Compound  Symmetry  System  Method  Result
monoclinic VPdPt4  No. 12  -  r2SCAN+SOC  calculated energy band gap 0.00 eV
orthorhombic Sr3AlAs3  No. 64  As self-interstitial, at the allowed chemical potentials that minimize its formation energy  r2SCAN+rVV10 with HSE06 band edges  formation energy (charge -1, Fermi level at VBM) 2.89 eV
AgZn3GaS5  P1  -  r2SCAN  Eb (hydrogenic donor) 38.6 meV; donor Bohr radius 21.5 Å; static permittivity εs in the screened Coulomb potential of a point charge 8.7
tetragonal Cs4CoO4  No. 121  -  r2SCAN+U+rVV10  energy above the hull (EAH) 116 meV/atom; ρ 4.15 g/cm³